Calculated properties

Within DFT (r2SCAN), a (100) slab of LiSr4B3P6 (space group Im-3m, #229) is found to have a surface ionization energy of 3.33 eV.

Cd3BeSe4 (space group P-43m, #215) was studied in the study of doping limits (r2SCAN, against HSE06's band edges), where its n-type doping limit below the conduction-band bottom equals -0.38 eV and its p-type doping limit above the valence-band top equals -0.12 eV.